{"formula": "FeS2(100)/Cu2CdSnS4(001) stack", "xc": "r2SCAN+rVV10", "ideal work of separation [J/m^2]": 0.928, "shortest film–substrate distance [angstrom]": 2.26, "dipole-induced potential shift at the interface [eV]": 0.250}
{"formula": "ZrS(001)/SrGa4O7(110) stack", "xc": "r2SCAN+rVV10", "remark": "this method failed a lab check: work of separation", "ideal work of separation [J/m^2]": 1.33}
{"formula": "tetragonal GeO2(110)/InGaP2(100) [zincblende (110)] stack", "xc": "r2SCAN+rVV10", "ideal work of separation [J/m^2]": 0.76, "shortest film–substrate distance [angstrom]": 1.69, "dipole-induced potential shift at the interface [eV]": 2.03}
{"formula": "BaMg2Sb2(0001)/YOF(0001) stack", "xc": "r2SCAN+rVV10", "ideal work of separation [J/m^2]": 0.47, "shortest film–substrate distance [angstrom]": 1.99, "dipole-induced potential shift at the interface [eV]": 1.33}